First-principles data

DFT-r2SCAN run on Ba3 S1 Se2 (Immm), with the lattice vectors of Sr₃SSe₂ finished: calculated smallest direct gap = 2.124 eV
DFT-HSE06 run on Hg1 Sb4 Sn2 Zn1 (Ama2) (remark: doubtful: it includes the strain energy of another functional's geometry) finished: energy relative to the I-4 order = 29.22 meV/atom
r²SCAN+rVV10 run on Ag1 Fr1 Se3 U1 (Cmcm) finished: density = 7.25 g/cm³, formation energy with spin-orbit coupling = -1.284 eV/atom
r²SCAN with HSE06 band edges run on orthorhombic ZnGeN2 (Pna21), Ge vacancy, in equilibrium with the phases into which the crystal would decompose (remark: further charges may be stable) finished: formation energy with Fermi level at valence band top (charge -2) = 12.03 eV, formation energy with Fermi level at valence band top (charge -3) = 15.02 eV, formation energy with Fermi level at valence band top (charge -4) = 18.36 eV